DFT results

With DFT (PBEsol), we obtain for HZO (P4/nbm, tetragonal) (remark: doubtful: the cell and its end members may not have kept one structure) a mixing energy relative to ZrO2 and HfO2 in the P4/nbm structure of 1.926 meV/atom.